1. HfMn$_{3}$Fe$_{3}$Si$_{5}$Ge (space group P1): PET-OMat-S (machine-learned potential) (remark: not the ground state) cell volume (13 atoms) 165.7 Å³, volume per atom 12.75 Å³
2. Pb$_{4}$Ho$_{3}$InO$_{14}$ (space group R$\bar{3}$m): r2SCAN meta-GGA cell volume (hexagonal axes, Z = 3) 894.3 Å³, volume per atom 13.55 Å³
3. GaNbO4 (space group F-43m): DFT (PBEsol) cell volume 599.9 Å³, number of formula units Z 4
4. GdPSeS$_{3}$ (space group P2$_{1}$/m): r2SCAN+rVV10 cell volume (12 atoms) 288.2 Å³
5. Ba$_{3}$Hf$_{2}$SnO$_{9}$ (space group P4/mmm): MACE-MPA-0+D3(BJ) (machine-learned potential) cell volume (Z = 1) 218.2 Å³, volume per atom 14.55 Å³
6. MoAl$_{3}$ (space group I4/mmm): r2SCAN meta-GGA cell volume (Z = 2) 119.0 Å³
7. ordered Zr$_{0.5}$Ti$_{0.5}$Si$_{2}$ (space group Amm2): DFT (PBE) cell volume (12 atoms) 187.2 Å³
8. C$_{14}$H$_{18}$Br$_{2}$At$_{2}$N$_{2}$ (space group P$\bar{1}$): PET-MAD-S 1.6 (machine-learned potential) cell volume (38 atoms) 524.9 Å³